First-principles data

When rock-salt NaBr in Fm-3m is calculated with PET-MAD-S 1.6 (machine-learned potential), the unit cell volume is 210.7 Å³, the number of formula units Z is 4 and the volume per atom is 26.34 Å³.

When orthorhombic perovskite calcium hafnate is calculated with r2SCAN, the unit cell volume is 253.4 Å³ and the number of atoms in the cell is 20.

When orthorhombic LuFeO₃ in Pnma, No. 62 is calculated with SevenNet-0 (machine-learned potential), the unit cell volume is 224.1 Å³ and the number of formula units Z is 4.

When LuNi₂B₂C (lutetium nickel borocarbide) in I4/mmm, No. 139 is calculated with r2SCAN, the unit cell volume is 125.2 Å³ and the number of formula units Z is 2.

When CsBeBr₃ in Cmc2₁, No. 36 is calculated with MACE-MPA-0 (machine-learned potential), the unit cell volume is 756.6 Å³, the number of formula units Z is 4 and the volume per atom is 37.83 Å³.

When BaCaAuSb in F4̄3m, No. 216 is calculated with PET-OMAD-S (machine-learned potential), the unit cell volume is 472.5 Å³ and the number of atoms in the cell is 16.

When Ga5NPAs3 in Imm2 is calculated with GFN1-xTB (tight binding), the unit cell volume (20 atoms) is 421.0 Å³.

When SrGe₂Se₃ in P3̄m1, No. 164 is calculated with r2SCAN, the unit cell volume is 151.6 Å³ and the number of atoms in the cell is 6.